DFT results

Calculations on interstitial Al (Al_i) diffusion in β-Ga2O3 (q = +3) with RPA+ on HSE06's orbitals (remark: this method missed its lab check) yield a migration energy along the [0 0 1] direction of 0.75 eV.

With rMGGAC, we obtain for Cs2Rb2TeHI [Imm2] a conduction-band effective mass of 0.60 mₑ.

With r2SCAN, we obtain for Na2Au2SeS [Amm2] a calculated minimum direct energy gap of 2.50 eV and a calculated electronic band gap E_g with SOC included of 2.16 eV.

Calculations on holes in Cu3PSe4 [Pmn21] with r2SCAN with spin–orbit coupling (remark: The undoped crystal's own electrons and holes change the coefficient by 10 μV/K or more up to 10¹⁹ per cm³ at 600 K and up to 10²⁰ at 900 K, and the second set's often at heavier doping and lower temperature too. Those values, of which some even have their sign reversed, hang on the gap, and on giving electrons and holes the same relaxation time. r2SCAN usually makes a gap too narrow. HSE06 gives these bands a gap of 1.02 eV) yield a Seebeck coefficient at room temperature and a carrier concentration of 1e+18 cm⁻³ of 438 uV/K, a Seebeck coefficient at room temperature and a carrier concentration of 1e+19 cm⁻³ of 251 uV/K, a Seebeck coefficient at room temperature and a carrier concentration of 1e+20 cm⁻³ of 122 uV/K and a Seebeck coefficient at room temperature and a carrier concentration of 1e+21 cm⁻³ of 54 uV/K.

With r2SCAN with HSE06 band edges, we obtain for a Mg substitutional on Dy in Dy3AgGeS7 [P63] (under the most favorable growth conditions for the defect) (remark: further charges may be stable) an energy of formation for net charge +1 with the electron chemical potential at the VBM of 1.91 eV, an energy of formation for net charge 0 with the electron chemical potential at the VBM of 1.68 eV and an energy of formation for net charge -1 with the electron chemical potential at the VBM of 2.18 eV.

With r2SCAN, we obtain for Y4RuAg3 [P4/mmm] (remark: metallic, and in good metals electrons carry most of the heat) an electronic thermal conductivity from the Wiedemann–Franz law at room temperature of 36 W/m-K, a K/G of 2.56, a longitudinal elastic wave velocity (v_l) of 4.14 km s⁻¹, a shear sound velocity of 2.10 km s⁻¹, a mean sound velocity v_m of 2.35 km s⁻¹, a Debye temperature θ_D of 247 K and a lower limit of lattice thermal conductivity of 0.58 W/m-K.

Calculations on Ba6ZrS8 [Fm-3m] with r2SCAN+rVV10 yield a mean Ba on-site force constant of 76 N/m, a mean Zr on-site force constant of 140 N/m and a mean S on-site force constant of 78 N/m.

With WC, we obtain for RbKPdH2 [I4mm] a calculated energy gap of 1.0 eV.

Calculations on Sr2Ag2BiAs [P-6m2] with r2SCAN+rVV10 yield a reflectance at a wavelength of 450 nm of 55 %, a reflectance at a wavelength of 550 nm of 50 %, a reflectance at a wavelength of 633 nm of 42 % and a reflectance at a wavelength of 650 nm of 41 %.

Calculations on LuAlO3 perovskite (at T = 300 K) with r2SCAN yield an a-axis lattice thermal conductivity of a single 100 nm grain of 5.8 W/m-K, a b-axis lattice thermal conductivity of a single 100 nm grain of 6.6 W/m-K and a single-grain lattice thermal conductivity κ_l (c axis, 100 nm grain) of 6.2 W/m-K.

Calculations on MnNi7Sb2As2 [I4/mmm] with r2SCAN yield a site-projected magnetic moment of Mn of 3.61 μ_B and a site-projected magnetic moment of As of -0.03 μ_B.

With r2SCAN+U, we obtain for Ni3VO4(AsO4) [C2/m] (at T = 300 K) a frequency at 50% cumulative lattice thermal conductivity for 100 nm grains of 94 cm-1 and a frequency at 90% cumulative lattice thermal conductivity for 100 nm grains of 194 cm-1.

Calculations on V3WC4 [P4/mmm] with MACE-MPA-0 (machine-learned potential) (remark: without LO-TO splitting) yield an ω_max(Γ) of 622 cm-1.

With HSE06, we obtain for a Si substitutional on Sc adjacent to a Mg substitutional on Sc in cubic Sc2O3 (remark: shallow levels aren't counted) a highest stable charge state of 2 e and a most negative thermodynamically stable charge state of -2 e.

With r2SCAN, we obtain for Cs2Tl2CdF6 [C2/m] a calculated direct gap E_g,dir with spin-orbit coupling included of 4.21 eV.

With r2SCAN, we obtain for BaMg2AgGa [I4mm] a modulus of elasticity in shear of 14.3 GPa, a Young's modulus of 38.4 GPa, a transverse contraction ratio of 0.34, a density of 4.60 g/cc, a bulk modulus of elasticity of 39.1 GPa and an elastic anisotropy index Aᵁ of 1.7.

With r2SCAN, we obtain for Al 2p in Al3BN4 [Cm] (reference: aluminium, in space group 225) an E_B measured from E_VBM of 71.33 eV, a BE shift of -1.37 eV, an initial-state core-level shift of -3.21 eV and a final-state part of the XPS binding energy shift of 1.84 eV.

With r2SCAN, we obtain for a S substitutional on Se (site 1 of 2) in Y4ZnSe3 [I4/mmm] (sublattice concentration 1/12) a density of electronic states g(E) within roughly 0.4 eV on either side of the Fermi level of 0.439 states/eV per atom.

Calculations on C on P's site in Ca8AsP3I4 [R-3m] (in the growth that favours it most) with r2SCAN+rVV10 with HSE06 band edges yield an energy of formation for net charge +1 with the electron chemical potential at the VBM of 1.20 eV, an energy of formation for net charge 0 with the electron chemical potential at the VBM of 1.57 eV and an energy of formation for net charge -1 with the electron chemical potential at the VBM of 2.73 eV.

With r2SCAN, we obtain for AuGaSn [F-43m] an ε′(633 nm) of -21 and an absorptive part ε_2 of the complex permittivity for 633 nm light of 39.

With r2SCAN+rVV10, we obtain for FeC6Ge2N6 [P-3] (remark: doubtful: the cell's symmetry or starting geometry may have kept it from a lower structure) an atomic volume of 16 Å³/atom.

With r2SCAN+rVV10, we obtain for C12H7Br3O [P-1] an elastic stiffness constant C45 of -3.9 GPa, an elastic stiffness constant C46 of -0.7 GPa and an elastic stiffness constant C56 of -1.3 GPa.

With HSE06, we obtain for InGa4Bi5 [I-4m2] a lowest zone-center optical phonon frequency (negative if imaginary) of 27.82 cm-1.

With r2SCAN+rVV10, we obtain for HfBr2Cl6 [C2/c] a conduction-band effective mass of 7.90 mₑ.